KLaSe2 (R-3m, #166) by r2SCAN with spin–orbit coupling → ΔSO 0.37 eV, hole-band spin splitting 0.00 meV, valence-band linear Rashba/Dresselhaus spin-splitting coefficient 0.00 eV Å, spin-splitting energy ΔE (CB) 0.00 meV, k-linear conduction-band spin-splitting coefficient 0.00 eV Å
Cu2InAlSe4 (I-4, #82) by r2SCAN with spin–orbit coupling → ΔSO 0.11 eV, hole-band spin splitting 1 meV, valence-band linear Rashba/Dresselhaus spin-splitting coefficient 0.07 eV Å, spin-splitting energy ΔE (CB) 0.00 meV
BaCaZnSb2 (Cmc21) by r2SCAN with spin–orbit coupling → ΔSO 0.61 eV, hole-band spin splitting 28 meV, valence-band linear Rashba/Dresselhaus spin-splitting coefficient 0.24 eV Å, spin-splitting energy ΔE (CB) 0.00 meV, k-linear conduction-band spin-splitting coefficient 0.20 eV Å
CaYAgSe3 (Cmcm, #63) by r2SCAN with spin–orbit coupling → ΔSO 0.29 eV, hole-band spin splitting 0.00 meV, valence-band linear Rashba/Dresselhaus spin-splitting coefficient 0.00 eV Å, spin-splitting energy ΔE (CB) 0.00 meV, k-linear conduction-band spin-splitting coefficient 0.00 eV Å